Computed values

Q: What does r²SCAN give for TiCu (Pmma)?
A: The net moment is 0.83 μB/formula unit.

Task: estimate the r²SCAN result for SrMgP3O2N5 (P2_1/c, No. 14).
Answer: net moment 0.00 μB/formula unit

Task: estimate the r²SCAN result for LiSrCuSiS4 (P1, No. 1).
Answer: net moment 0.00 μB/formula unit

Q: What does r²SCAN give for Fe6IrGe (P4/mmm, No. 123)?
A: The net moment is 17.47 μB/formula unit.

Task: estimate the r²SCAN result for La2Ir3Ga (R-3m, No. 166).
Answer: net moment 0.00 μB/formula unit

Task: estimate the r²SCAN result for RhVO4 (Cmcm, No. 63).
Answer: net moment 0.00 μB/formula unit

Task: estimate the GGA-PBEsol result for beta-MnS (remark: in its own antiferromagnetic order).
Answer: net moment 0.00 μB/formula unit

Q: What does r²SCAN give for Cs2InCrF6 (Fm-3m)?
A: The net moment is 0.00 μB/formula unit.

Q: What does r2SCAN+rVV10 give for Zr2HSe (P4/nmm, No. 129)?
A: The net moment is 0.00 μB/formula unit.

Q: What does GGA-PBEsol give for Cu8Ga7SbO16 (C2/m, No. 12)?
A: The net moment is 0.00 μB/formula unit.

Q: What does vdW-DF3-opt2 give for Sn2O3 (R-3)?
A: The net moment is 0.00 μB/formula unit.

Task: estimate the r2SCAN+U result for Ra11VO13 (P4/mmm, No. 123).
Answer: net moment 0.00 μB/formula unit

Q: What does r2SCAN+D4 give for UO2Br2 (Cmmm, No. 65)?
A: The net moment is 0.00 μB/formula unit.

Q: What does r2SCAN+U+rVV10 give for CsYMnBr6 (P312, No. 149)?
A: The net moment is 5.00 μB/formula unit.

Task: estimate the r²SCAN result for La2Rh17 (R-3m, No. 166).
Answer: net moment 4.33 μB/formula unit

Task: estimate the GGA-PBEsol result for Mn7Ni (Pmmm, No. 47) (remark: doubtful; another spin order may be lower).
Answer: net moment 0.51 μB/formula unit

Q: What does r²SCAN give for Ba2SrZr2O7 (I4/mmm, No. 139)?
A: The net moment is 0.00 μB/formula unit.

Q: What does r²SCAN give for LuYV2O8 (I-4m2, No. 119)?
A: The net moment is 0.00 μB/formula unit.

Q: What does GGA-PBEsol give for LaCu2P2 (I4/mmm, No. 139)?
A: The net moment is 0.00 μB/formula unit.

Q: What does r²SCAN give for InZr2N3 (P2_1/m, No. 11)?
A: The net moment is 0.00 μB/formula unit.

Q: What does r²SCAN give for CdPo (P42/mnm)?
A: The net moment is 0.00 μB/formula unit.

Q: What does HSE06 give for Mn2FePb3 (Cmmm, No. 65)?
A: The net moment is 10.79 μB/formula unit.

Task: estimate the LDA result for Ti6Al2C (Fm-3m, No. 225).
Answer: net moment 1.45 μB/formula unit

Q: What does r2SCAN+D4 give for Cd(C4H4N2)(SCN)2 (P2_1/m, No. 11)?
A: The net moment is 0.00 μB/formula unit.